Calculated properties

Compound & Space group & Functional & Unit cell volume [Å³] & Number of formula units Z & Volume per atom [Å³] \\
\hline
Mg₄GeSiO₈ & #156 & PET-OMAD-S+D3(BJ) (machine-learned potential) & 147.1 & 1 & 10.51 \\